{"formula": "baddeleyite-structured ZrO₂(1̄11) covered by Bi(0001)", "xc": "r²SCAN+rVV10", "remark": "this method failed a lab check: a work of adhesion's change between two substrates", "work of interfacial separation per unit area [J m-2]": 0.370, "adhesion energy Wad (capped at twice the metal's surface energy) [J m-2]": 0.368, "contact angle θ [°]": 79.5}
{"formula": "LaOCl(001) covered by Pd(001)", "xc": "r²SCAN+rVV10", "remark": "this method failed a lab check: a work of adhesion's change between two substrates", "work of interfacial separation per unit area [J m-2]": 0.76, "adhesion energy Wad (capped at twice the metal's surface energy) [J m-2]": 0.76, "contact angle θ [°]": 129}
{"formula": "cubic VN(100) on a trigonal La₂O₃(0001) substrate", "xc": "r²SCAN+rVV10", "remark": "this method failed a lab check: work of separation", "interface separation energy [J m-2]": 1.03}
{"formula": "rock-salt NaI(100) on a cubic LiBr(100) substrate", "xc": "r²SCAN+rVV10", "interface separation energy [J m-2]": 0.17, "shortest interfacial contact distance [Å]": 3.18, "interfacial dipole energy [eV]": -0.01}
{"formula": "rhombohedral RbPrSe₂(0001) on a sulvanite-type Cu₃VSe₄(110) substrate, lattice match 2", "xc": "r²SCAN+rVV10", "interface separation energy [J m-2]": 0.970, "shortest interfacial contact distance [Å]": 2.30, "interfacial dipole energy [eV]": -2.82}
{"formula": "hexagonal La(0001) on a cubic BAs(111)A substrate, lattice match 3", "xc": "r²SCAN+rVV10", "remark": "this method failed a lab check: work of separation", "interface separation energy [J m-2]": 3.44}
{"formula": "WC-type ZrTe(112̄0) on a cubic CeO₂(111) substrate", "xc": "r²SCAN+rVV10", "remark": "this method failed a lab check: work of separation", "interface separation energy [J m-2]": 2.20}
{"formula": "D03 LaMg₃(110) on an orthorhombic Ni₃B(011) substrate", "xc": "r²SCAN+rVV10", "interface separation energy [J m-2]": 3.57, "shortest interfacial contact distance [Å]": 2.38, "work function difference (LaMg₃ minus Ni₃B) [eV]": -1.32}
{"formula": "Mo₂C(111) covered by In(101)", "xc": "r²SCAN+rVV10", "work of interfacial separation per unit area [J m-2]": 2.46, "adhesion energy Wad (capped at twice the metal's surface energy) [J m-2]": 1.03, "contact angle θ [°]": 0, "interfacial distance [Å]": 1.42}
{"formula": "cubic HfC(100) on a cubic NaF(100) substrate", "xc": "r²SCAN+rVV10", "remark": "this method failed a lab check: work of separation", "interface separation energy [J m-2]": 1.29}
{"formula": "tetragonal Pd₄S(100) on a tetragonal SnO(001) substrate", "xc": "r²SCAN+rVV10", "remark": "this method failed a lab check: work of separation", "interface separation energy [J m-2]": 2.07}
{"formula": "YB₂(101̄1) covered by Ti(0001)", "xc": "r²SCAN+rVV10", "remark": "this method failed its lab check", "work of interfacial separation per unit area [J m-2]": 3.59, "adhesion energy Wad (capped at twice the metal's surface energy) [J m-2]": 3.59, "contact angle θ [°]": 61}
{"formula": "cubic LiBr(100) on a cubic BeSe(100) substrate", "xc": "r²SCAN+rVV10", "interface separation energy [J m-2]": 0.369, "shortest interfacial contact distance [Å]": 2.24, "interfacial dipole energy [eV]": -1.25}
{"formula": "Fd-3m Si(110) on Immm Na2PtO2(001)", "xc": "r²SCAN+rVV10", "interface separation energy [J m-2]": 0.565, "shortest interfacial contact distance [Å]": 3.02, "interfacial dipole energy [eV]": 2.17}
{"formula": "hexagonal Ta₅N₆(0001) on an orthorhombic GeSe(100) substrate", "xc": "r²SCAN+rVV10", "remark": "this method failed a lab check: work of separation", "interface separation energy [J m-2]": 2.01}
{"formula": "I-4 Ni3P(110) on Pm-3m Ti3AlN(100)", "xc": "r²SCAN+rVV10", "interface separation energy [J m-2]": 3.85, "shortest interfacial contact distance [Å]": 2.31, "work function difference (Ni₃P minus Ti₃AlN) [eV]": 0.744}
{"formula": "cubic Ir(110) on a rock-salt MgO(100) substrate, lattice match 2", "xc": "r²SCAN+rVV10", "remark": "this method failed a lab check: work of separation", "interface separation energy [J m-2]": 1.25}
{"formula": "pyrochlore Gd₂Ti₂O₇(100) on a cubic SrO(100) substrate", "xc": "r²SCAN+rVV10", "interface separation energy [J m-2]": 1.23, "shortest interfacial contact distance [Å]": 2.02, "interfacial dipole energy [eV]": 3.39}
{"formula": "I41/a SrWO4(001) on P42/nmc HfO2(001)", "xc": "r²SCAN+rVV10", "interface separation energy [J m-2]": 1.37, "shortest interfacial contact distance [Å]": 2.06, "interfacial dipole energy [eV]": -1.27}
{"formula": "hexagonal ZrB₂(112̄0) on a tetragonal Ag₂BaGeS₄(100) substrate", "xc": "r²SCAN+rVV10", "remark": "this method failed a lab check: work of separation", "interface separation energy [J m-2]": 2.00}
{"formula": "hexagonal ScAl₃C₃(0001) on a hexagonal MoSe₂(0001) substrate", "xc": "r²SCAN+rVV10", "interface separation energy [J m-2]": 1.10, "shortest interfacial contact distance [Å]": 2.88}
{"formula": "Pm-3m NdZn(111) on P63/mmc Pt2Si3(0001)", "xc": "r²SCAN+rVV10", "interface separation energy [J m-2]": 2.97, "shortest interfacial contact distance [Å]": 2.40, "work function difference (NdZn minus Pt₂Si₃) [eV]": -0.69}
{"formula": "B-terminated ReB₂(0001) covered by Al(001)", "xc": "r²SCAN+rVV10", "work of interfacial separation per unit area [J m-2]": 2.14, "adhesion energy Wad (capped at twice the metal's surface energy) [J m-2]": 2.14, "contact angle θ [°]": 38, "interfacial distance [Å]": 1.78}
{"formula": "A15 Nb₃Au(100) on a trigonal Ti₆O(101̄1) substrate", "xc": "r²SCAN+rVV10", "interface separation energy [J m-2]": 4.25, "shortest interfacial contact distance [Å]": 2.45, "work function difference (Nb₃Au minus Ti₆O) [eV]": 1.00}